* amorphous Si95N5 at 2.297 g/cm³: r2SCAN+rVV10 (remark: a learned potential made the glass; this method failed its lab check; its conductivities tend to be low) Allen-Feldman thermal conductivity (100 K) 0.471 W/(m K), Allen-Feldman thermal conductivity (150 K) 0.620 W/(m K), Allen-Feldman thermal conductivity (200 K) 0.704 W/(m K), Allen-Feldman thermal conductivity (250 K) 0.753 W/(m K), Allen-Feldman thermal conductivity (400 K) 0.817 W/(m K), Allen-Feldman thermal conductivity (500 K) 0.834 W/(m K)
* amorphous Si53Al47 oxide: r2SCAN+rVV10 (remark: a learned potential made the glass; this method failed its lab check; its conductivities tend to be low) Allen-Feldman thermal conductivity (600 K) 1.18 W/(m K)
* amorphous Ba36Al35Hf29 oxide: r2SCAN+rVV10 (remark: a learned potential made the glass; this method failed its lab check; its conductivities tend to be low) Allen-Feldman thermal conductivity (100 K) 0.296 W/(m K), Allen-Feldman thermal conductivity (150 K) 0.388 W/(m K), Allen-Feldman thermal conductivity (200 K) 0.456 W/(m K), Allen-Feldman thermal conductivity (250 K) 0.504 W/(m K), Allen-Feldman thermal conductivity (400 K) 0.584 W/(m K), Allen-Feldman thermal conductivity (500 K) 0.610 W/(m K)
* amorphous SnZnInGeOx (Sn:Zn:In:Ge = 29:29:28:14): r2SCAN+rVV10 (remark: a learned potential made the glass; this method failed its lab check; its conductivities tend to be low) Allen-Feldman thermal conductivity (600 K) 0.834 W/(m K)
* amorphous zirconium lanthanum oxide (La/(Zr+La) = 0.08): r2SCAN+rVV10 (remark: a learned potential made the glass; this method failed its lab check; its conductivities tend to be low) Allen-Feldman thermal conductivity (600 K) 1.16 W/(m K)
* amorphous Si0.514N0.486:H (30 at.% H, density 2.530 g/cm³): r2SCAN+rVV10 (remark: a learned potential made the glass; this method failed its lab check; its conductivities tend to be low) Allen-Feldman thermal conductivity (600 K) 1.21 W/(m K)
* amorphous C54H37Si9 at 2.378 g/cm³: r2SCAN+rVV10 (remark: a learned potential made the glass; the glass is under strong stress; this method failed its lab check; its conductivities tend to be low) Allen-Feldman thermal conductivity (600 K) 1.49 W/(m K)
* amorphous Ge–Sb–Se (38 at.% Ge, 29 at.% Sb and 33 at.% Se): r2SCAN+rVV10 (remark: a learned potential made the glass; this method failed its lab check; its conductivities tend to be low) Allen-Feldman thermal conductivity (100 K) 0.164 W/(m K), Allen-Feldman thermal conductivity (150 K) 0.174 W/(m K), Allen-Feldman thermal conductivity (200 K) 0.177 W/(m K), Allen-Feldman thermal conductivity (250 K) 0.179 W/(m K), Allen-Feldman thermal conductivity (400 K) 0.182 W/(m K), Allen-Feldman thermal conductivity (500 K) 0.182 W/(m K)
* amorphous Ge–Sb–S (19 at.% Ge, 45 at.% Sb and 36 at.% S): r2SCAN+rVV10 (remark: a learned potential made the glass; this method failed its lab check; its conductivities tend to be low) Allen-Feldman thermal conductivity (100 K) 0.142 W/(m K), Allen-Feldman thermal conductivity (150 K) 0.151 W/(m K), Allen-Feldman thermal conductivity (200 K) 0.155 W/(m K), Allen-Feldman thermal conductivity (250 K) 0.157 W/(m K), Allen-Feldman thermal conductivity (400 K) 0.159 W/(m K), Allen-Feldman thermal conductivity (500 K) 0.160 W/(m K)
* amorphous Sn–Ge–S (15 at.% Sn, 50 at.% Ge and 35 at.% S): r2SCAN+rVV10 (remark: a learned potential made the glass; this method failed its lab check; its conductivities tend to be low) Allen-Feldman thermal conductivity (600 K) 0.276 W/(m K)
* amorphous AlSiPOx (Al:Si:P = 57:36:7): r2SCAN+rVV10 (remark: a learned potential made the glass; this method failed its lab check; its conductivities tend to be low) Allen-Feldman thermal conductivity (600 K) 1.21 W/(m K)
* amorphous Si0.291C0.709:H (14 at.% H, density 2.290 g/cm³): r2SCAN+rVV10 (remark: a learned potential made the glass; this method failed its lab check; its conductivities tend to be low) Allen-Feldman thermal conductivity (100 K) 0.407 W/(m K), Allen-Feldman thermal conductivity (150 K) 0.625 W/(m K), Allen-Feldman thermal conductivity (200 K) 0.787 W/(m K), Allen-Feldman thermal conductivity (250 K) 0.907 W/(m K), Allen-Feldman thermal conductivity (400 K) 1.11 W/(m K), Allen-Feldman thermal conductivity (500 K) 1.19 W/(m K)